Simulation summary

Calculations on In2TeSe [P4mm] with HSE06 hybrid DFT yield a unit cell volume (4 atoms) of 115.4 Å³ and a volume per atom of 28.84 Å³.

Calculations on IrSn2 [Fm-3m] with BLYP yield a unit cell volume (12 atoms) of 284.4 Å³.

Calculations on CdIn3Sb4 [P-43m] with DFT (PBEsol) yield a unit cell volume of 273.0 Å³, a number of atoms in the cell of 8 and a volume per atom of 34.12 Å³.

With MACE-MPA-0 (machine-learned potential), we obtain for Ta4RhIn [I422] a unit cell volume (Z = 2) of 218.6 Å³.